| Crystal | Space group | Theory | Mean distance between the S site and its first-shell neighbors [Å] |
|---|---|---|---|
| GaAsP<sub>2</sub>S<sub>6</sub> | P2<sub>1</sub> | rev-vdW-DF2 | 2.131 |